Calculated properties

| compound | space group | case | method | remark | result | experiment |
|---|---|---|---|---|---|---|
| DyRhBi | No. 189 | - | r²SCAN | - | enthalpy of formation -0.8 eV/atom | - |
| CuZr6N3 | R-3m | no spin | rev-vdW-DF2 | - | average volume per atom 16 Å^3/atom | - |
| Mn3TlTe3 | No. 176 | - | SevenNet-l3i5 (machine-learned potential) | - | bulk modulus B 30 GPa | - |
| CdHgSe2 | No. 115 | - | PBEsol | - | softest optical mode frequency at q = 0 (negative if unstable) 25.79 cm⁻¹ | - |
| zinc-blende BeSe | No. 216 | - | PBE | - | theoretical smallest valence-to-conduction band gap at the same k-point 4.404 eV | smallest direct gap 5.5 eV (zincblende, direct gap at zone centre) |
| ZrI2 | No. 12 | - | r²SCAN+D3 | - | crystal density 5.98 g/cc; E_hull (compound itself excluded from the hull) 54 meV atom⁻¹; DOS(E_F) 0.35 per eV per atom | - |
| CrS | No. 15 | double counting: following, kelvin: 600 | PBEsol+DMFT at 600 K | - | magnetic-ion character at the poorer band edge in DMFT, set to 0 if gapless or if a wide band determines the gap 0.0 % | - |
| Ru2Be | I4/mmm | - | r²SCAN | - | crystal density 10.09 g/cc; E_hull (compound itself excluded from the hull) 45 meV atom⁻¹; E_coh 5.66 eV/atom; DOS(E_F) 0.80 per eV per atom | - |
| C14 ZrAl2 | P63/mmc | - | r²SCAN | - | crystal density 4.57 g/cc; E_coh 4.90 eV/atom; DOS(E_F) 0.302 per eV per atom | density 4.561 g/cm³ (X-ray density) |
| SrCoIr | No. 74 | non-spin-polarized | r²SCAN | - | enthalpy of formation 0.1 eV/atom | - |
| SrPd2P2 | No. 69 | - | PBEsol | - | theoretical energy gap 0.0 eV | SrPd2P2 (ThCr2Si2 type, I4/mmm): band gap 0 eV (a metal, no gap) |
| Cu6W4S11 | No. 156 | - | HSEsol | - | average volume per atom 23 Å^3/atom | - |
| omega-phase Ti | - | at a pressure of 12 GPa | MEAM (force field) | - | softest optical mode frequency at q = 0 (negative if unstable) 53.70 cm⁻¹ | - |
| Hf3TiO8 | C222 | - | HSE06 | doubtful: it includes the strain energy of another functional's geometry | alloy formation enthalpy from the I41/amd parent compounds TiO2 and HfO2 16.65 meV atom⁻¹ | - |
| Ac2Br5Cl | No. 38 | - | r²SCAN+rVV10 | - | enthalpy of formation -2.4 eV/atom | - |
| LiCuGe | Pnma | no spin | r²SCAN | - | crystal density 5.30 g/cc; E_coh 3.31 eV/atom; DOS(E_F) 0.229 per eV per atom | - |